{"formula": "La2InSn2", "sg": "No. 127", "xc": "r²SCAN", "electronic DOS at the Fermi energy [per eV per atom]": 0.55}
{"formula": "Zr3TiCo3", "sg": "C2/m", "xc": "r²SCAN", "electronic DOS at the Fermi energy [per eV per atom]": 0.71}
{"formula": "Chevrel-phase CeMo6Se8", "sg": "No. 148", "xc": "r²SCAN", "electronic DOS at the Fermi energy [per eV per atom]": 0.52}
{"formula": "BaNbRuAs2", "sg": "No. 119", "xc": "r²SCAN", "electronic DOS at the Fermi energy [per eV per atom]": 0.51}